Computed values

| compound | space group | method | remark | net moment per formula unit [μB] |
|---|---|---|---|---|
| RuNi2Pt2Pd | P4/mmm | WC | another spin order may be lower | 1.34 |